Simulation summary

At the r2SCAN with HSE06's shift level, indium-antimony-tellurium glass (8 at.% In, 57 at.% Sb and 35 at.% Te) (remark: a learned potential made the glass) shows a refractive index n at λ = 1550 nm of 6.002.
According to r2SCAN with HSE06's shift, germanium-antimony-tellurium-selenium glass (15 at.% Ge, 16 at.% Sb, 62 at.% Te and 7 at.% Se) (remark: a learned potential made the glass) has a refractive index n at λ = 1550 nm of 4.621.
According to r2SCAN with HSE06's shift, amorphous Sn14Te86 (remark: a learned potential made the glass) has a refractive index n at λ = 1550 nm of 5.285.
At the r2SCAN with HSE06's shift level, amorphous Sb25Ge19Se56 (remark: a learned potential made the glass) shows a refractive index n at λ = 1550 nm of 3.247.
At the r2SCAN with HSE06's shift level, germanium-tellurium-selenium glass (19 at.% Ge, 69 at.% Te and 12 at.% Se) (remark: a learned potential made the glass) shows a refractive index n at λ = 1550 nm of 4.165.
At the r2SCAN with HSE06's shift level, germanium-arsenic-selenium glass (35 at.% Ge, 35 at.% As and 30 at.% Se) (remark: a learned potential made the glass) shows a refractive index n at λ = 1550 nm of 3.736.
According to r2SCAN with HSE06's shift, silicon-selenium-sulfur glass (13 at.% Si, 68 at.% Se and 19 at.% S) (remark: a learned potential made the glass) has a refractive index n at λ = 1550 nm of 2.340.
According to r2SCAN with HSE06's shift, germanium-selenium-sulfur glass (30 at.% Ge, 35 at.% Se and 35 at.% S) (remark: a learned potential made the glass) has a refractive index n at λ = 1550 nm of 2.205.